Compound & Space group & System & Theory & Remark & Result \\
\hline
W$_3$Te$_2$Se$_4$ & P$\bar{6}$m2 & Te$_\text{W}$ defect, Wyckoff position 1a (0, 0, 0) & DD-RSH-CAM & further charges may be stable & ε(−/2−) − E$_v$ 1.00 eV; E$_c$ − ε(−/2−) 0.13 eV \\
Pd$_2$Au$_4$Bi$_3$ & C2/m & - & r²SCAN & - & 6p-projected electron count per Bi site in the occupied bands 3.2; Bi 6p-band center vs. E$_F$ (occupied states) -4.06 eV \\
hexagonal GaS & - & - & r2SCAN+rVV10 & - & linear strain along a (%) per 1% increase in volume 0.14; percent change in lattice parameter c per 1% change in volume 0.71 \\
YCrSbO$_6$ & P$\bar{3}$1c & - & r2SCAN+U & - & magnetic moment 0.22 μB/atom \\
Li$_2$Ca$_3$Al & P$\bar{3}$m1 & - & r²SCAN & - & Ca 3d partial density of states at the Fermi level per eV per Ca atom 0.58; Al 3p partial density of states at the Fermi level per eV per Al atom 0.68 \\
ordered AlP$_{0.6}$As$_{0.2}$Sb$_{0.2}$ & R3m & - & r2SCAN+SOC & - & calculated direct band gap 0.951 eV \\
Sc2WO6 & P42/mnm & - & r²SCAN & - & modulus of rigidity 94 GPa; Young's modulus 244 GPa \\
FePS & P2$_1$/c & calculated at 600 K & r²SCAN & - & frequency below which phonons contribute 50% of κ$_L$ 182 1/cm; frequency below which phonons contribute 90% of κ$_L$ 291 1/cm \\
GeAs2Se5 & C2 & - & r2SCAN+rVV10 & - & magnetic moment 0.00 μB/atom \\
KMgP & P4/nmm & calculated at 300 K & r²SCAN & - & median speed of heat-carrying phonons along the highest-κ direction 2.2 km s⁻¹; median τ of heat-carrying phonons along the κ$_{max}$ direction 6.5 ps \\
Mo2Rh2Pt & C2/c & - & r²SCAN & - & interband part of Im ε(ω) at a photon energy of 0.5 eV 132; interband part of Im ε(ω) at a photon energy of 0.75 eV 86; interband part of Im ε(ω) at a photon energy of 1 eV 72; interband part of Im ε(ω) at a photon energy of 1.25 eV 57; interband part of Im ε(ω) at a photon energy of 1.5 eV 47; interband part of Im ε(ω) at a photon energy of 2 eV 41 \\
La4RuTe3 & P2/c & - & r2SCAN+rVV10 & - & main component V$_{zz}$ of the EFG tensor at Ru -22.1 ×10²¹ V/m²; EFG asymmetry (Ru) 0.04; modulus of the ruthenium nuclear quadrupole coupling e²Qq/h 246 MHz; highest nuclear quadrupole resonance frequency of ruthenium 73.8 MHz \\
CsSbS2 & P21/c & on the r2SCAN+rVV10 structure & evGW0 & - & calculated minimum direct band gap 3.46 eV \\
Y$_2$FeCoSi$_2$ & P$\bar{4}$m2 & - & r²SCAN & - & magnetic moment 0.05 μB/atom \\
ordered Sn$_{0.25}$Ge$_{0.125}$Si$_{0.625}$ & Pmm2 & - & GFN1-xTB (tight binding) & - & bulk modulus 80 GPa \\
YCo$_4$B$_4$ (001) & P4$_2$/nmc & outermost layer Y, subsurface 2 Co and, on the other side, outermost layer 2 Co, subsurface 2 B & r²SCAN & - & mean specific surface energy 2.27 J/m²; mean surface stress (f$_{xx}$ + f$_{yy}$)/2 (tension positive) 2.7 N/m \\
Hf$_4$AuSi$_4$ & C2/m & - & r²SCAN & - & average Bader charge of Hf 1.44 e; average Bader charge of Au -1.48 e; average Bader charge of Si -1.07 e \\
Ba2HoNbO6 & Fm-3m & - & r²SCAN & has imaginary modes & phonon ω$_{min}$ (imaginary modes negative) -69 1/cm; largest phonon frequency in the Brillouin zone 812 1/cm \\
K$_2$CN$_2$ (100) & C2/m & thickness t = 8.1 Å & HSE06 & - & nearest-neighbor distance averaged over all atoms 1.850 Å; film thickness measured between the outermost atomic centers 7.472 Å; minimum atomic pair distance r$_{min}$ 1.229 Å \\
Ge$_6$Si$_5$C$_3$ & Cm & ε_[001] = -2%, uniaxial & AM05 & - & DOS within ~0.4 eV of E$_F$ 0.062 states/eV per atom \\
Au5Zn4Bi & P4/mmm & - & r²SCAN & - & 6p-projected electron count per Bi site in the occupied bands 3.3; Bi 6p-band center vs. E$_F$ (occupied states) -3.59 eV \\
Li$_2$EuGeS$_4$ (100) & I$\bar{4}$2m & outermost layer 2 S, subsurface Li$_2$EuGe & r²SCAN & - & position of filled surface states above the valence band edge 0.15 eV; mean in-plane tensile surface stress 0.8 N/m \\
AcCr$_3$(BO$_3$)$_4$ & R32 & - & r2SCAN+U & - & magnetic polarization J 0.17 T \\
Ti$_4$Ru$_5$Ga & P4/mmm & Pb$_\text{Ga}$ defect, 1 of 4 replaced & HISS & - & DOS within ~0.4 eV of E$_F$ 0.142 states/eV per atom \\
ScB$_3$N$_4$ & P$\bar{4}$3m & chemically ordered, P$\bar{4}$2m & PET-OMat-S (machine-learned potential) & - & atomic volume 7.9 Å³/atom \\
Lu$_2$WO$_6$ & P2$_1$2$_1$2$_1$ & Zr$_\text{Lu}$ defect, Wyckoff position 4a (0.01, 0.1, 0.47) & r2SCAN with HSE06 band edges & further charges may be stable & 300 K emission peak width (FWHM) for capture of a VBM hole by the 0 charge state 0.64 eV \\
L10 CrPt & - & - & r²SCAN & - & average Bader volume of Cr 10.1 Å^3; average Bader volume of Pt 18.5 Å^3 \\
CeNi2Al5 & Immm & - & r²SCAN & - & E$_{form}$ -0.62 eV per atom \\
melt-quenched amorphous Ti$_{0.67}$Nb$_{0.25}$Si$_{0.08}$O$_{2.12}$ & - & - & r2SCAN+rVV10 & a learned potential made the glass; this method failed its lab check; its conductivities tend to be low & thermal conductivity (Allen-Feldman, 600 K) 1.22 W/(m·K) \\
LuSi & Cmcm & - & MACE-MPA-0 (a learned potential that was trained on PBE), at its own relaxed structure and not DFT's & - & E$_{form}$ -0.81 eV per atom \\
C10H10CoN12O2 & P21/c & - & r2SCAN+rVV10 shifted to the HSE06 gap & - & n (λ = 589 nm, E at 49° to c) 1.52; refractive index at 589 nm for light polarized along b 1.90; n(589 nm) at 31° from the a axis 2.00 \\
C3H14FGe2InN2O7 & P-1 & - & r2SCAN+rVV10 & - & bulk modulus 28 GPa \\